Computed values

r2SCAN predicts that trigonal Ba₃Sb₂ (tribarium diantimonide) in P3̄m1 has a unit cell volume of 224.7 Å³ and a number of formula units Z of 1.
PBEsol gives orthorhombic ZrTiSi₄ in Amm2 a unit cell volume (12 atoms) of 181.5 Å³ and a volume per atom of 15.13 Å³.
MACE-MPA-0 (machine-learned potential) predicts that monoclinic VCr₄Mo₂ in C2/m has a unit cell volume of 185.5 Å³ and a number of atoms in the cell of 14.
MEAM (force field) gives orthorhombic Ni₂FeCo in Pmm2 a unit cell volume (4 atoms) of 45.01 Å³.
r2SCAN predicts that ScCoPtGa in F-43m has a unit cell volume of 238.9 Å³, a number of atoms in the cell of 16 and a volume per atom of 14.93 Å³.
PET-MAD-S 1.6 (machine-learned potential) predicts that L11 PtPd in R3̄m has a unit cell volume (hexagonal axes) of 90.68 Å³ and a number of formula units Z of 3.
PET-OMat-S (machine-learned potential) gives orthorhombic Nb₄Cu₃Rh in Pmmm a unit cell volume (8 atoms) of 122.9 Å³.
rSCAN predicts that orthorhombic ZrRuNiZn in Pmmm has a unit cell volume (4 atoms) of 57.88 Å³.
MACE-MPA-0 (machine-learned potential) gives trigonal Li₅Ga₄ in P3̄m1 a unit cell volume (9 atoms) of 136.6 Å³.
r2SCAN predicts that hexagonal Mn₃Ir in P6₃/mmc has a unit cell volume of 113.0 Å³ and a number of atoms in the cell of 8.
PET-MAD-S 1.6+D3(BJ) (machine-learned potential) predicts that monoclinic HfZrCl₈ in P2 has a unit cell volume of 272.8 Å³ and a number of atoms in the cell of 10.
PBEsol predicts that cubic dicalcium silicide has a unit cell volume (12 atoms) of 356.7 Å³ and a volume per atom of 29.73 Å³.
PBEsol gives Ta9Nb2 in C2/m a unit cell volume (Z = 2) of 388.3 Å³.
r2SCAN predicts that cubic Ca₃Zn₃W₂O₁₂ in Ia3̄d has a unit cell volume of 1965 Å³ and a number of atoms in the cell of 160.
LDA predicts that TmPt3 in Pm-3m has a unit cell volume of 63.80 Å³ and a number of atoms in the cell of 4.
revPBE predicts that hexagonal CdZn₂Te₃ in P6₃mc has a unit cell volume (12 atoms) of 390.9 Å³ and a volume per atom of 32.58 Å³.
PET-OMat-S+D3(BJ) (machine-learned potential) predicts that trigonal PtS₂ (platinum disulphide) in P3̄m1 has a unit cell volume of 51.76 Å³, a number of formula units Z of 1 and a volume per atom of 17.25 Å³.
r2SCAN+U+rVV10 predicts that orthorhombic Li₂VI₄ in Cmmm has a unit cell volume (14 atoms) of 411.0 Å³ and a volume per atom of 29.36 Å³.
HSE06 gives orthorhombic HfZr₂Pt₄Ge₄ in Immm a unit cell volume of 374.7 Å³ and a number of formula units Z of 2.
LDA gives monoclinic ZrGe₂SiO₈ in C2/m a unit cell volume (24 atoms) of 228.0 Å³.
r2SCAN predicts that Hf4IrAu in P4/mmm has a unit cell volume of 117.1 Å³ and a number of formula units Z of 1.
LDA gives orthorhombic GaAlSb₂ in Ima2 a unit cell volume of 905.8 Å³, a number of formula units Z of 8 and a volume per atom of 28.31 Å³.
PET-OMat-S (machine-learned potential) gives CoGa2O6 in Pnnm a unit cell volume (18 atoms) of 190.2 Å³.
PBE predicts that rock-salt hafnium(IV) carbide has a unit cell volume (8 atoms) of 100.9 Å³ and a volume per atom of 12.61 Å³.